First-principles data

When a-B0.67H0.24N0.09 (density 1.426 g/cm³) is calculated with r²SCAN (remark: a learned potential made the glass), the static dielectric constant ε0 is 5.272. We ran r²SCAN on a-Sn0.64In0.29Mg0.07O1.785 (remark: a learned potential made the glass) and found that its static dielectric constant ε0 is 14.9. We ran r²SCAN on a-In0.65Ga0.35O1.5 (remark: a learned potential made the glass) and found that its static dielectric constant ε0 is 14.614. When a-Ta0.58Hf0.24Nb0.18O2.38 is calculated with r²SCAN (remark: a learned potential made the glass), the static dielectric constant ε0 is 17.149. We ran r²SCAN on a-Hf0.55Al0.17Ti0.15Sr0.13O1.785 (remark: a learned potential made the glass) and found that its static dielectric constant ε0 is 18.520. We ran r²SCAN on a-Ta0.64Si0.18Hf0.12Ti0.06O2.32 (remark: a learned potential made the glass) and found that its static dielectric constant ε0 is 14.137. We ran r²SCAN on a-Zn0.46In0.39Hf0.15O1.345 (remark: a learned potential made the glass) and found that its static dielectric constant ε0 is 16.367. When amorphous Si66Al12P12Y10 oxide is calculated with r²SCAN (remark: a learned potential made the glass), the static dielectric constant ε0 is 5.233. When a-Al0.65Ca0.19P0.16O1.565 is calculated with r²SCAN (remark: a learned potential made the glass), the static dielectric constant ε0 is 7.944. When a-Ge11Sb30Se59 is calculated with r²SCAN (remark: a learned potential made the glass), the static dielectric constant ε0 is 18.356. When amorphous Si51Al49 oxynitride with 29% N is calculated with r²SCAN (remark: a learned potential made the glass), the static dielectric constant ε0 is 7.223. We ran r²SCAN on amorphous Hf68Al20Zr12 oxynitride with 28% N (remark: a learned potential made the glass) and found that its static dielectric constant ε0 is 21.249. We ran r²SCAN on a-Nb0.5Zr0.5O2.25 (remark: a learned potential made the glass) and found that its static dielectric constant ε0 is 22.413. When a-Al0.62Ca0.38O1.31 is calculated with r²SCAN (remark: a learned potential made the glass), the static dielectric constant ε0 is 9.668. When a-Si0.7La0.25Mg0.05OxNy (N/(N+O) = 0.51) is calculated with r²SCAN (remark: a learned potential made the glass), the static dielectric constant ε0 is 13.020. When a-La0.5Ti0.38Zr0.12O1.75 is calculated with r²SCAN (remark: a learned potential made the glass), the static dielectric constant ε0 is 23.5.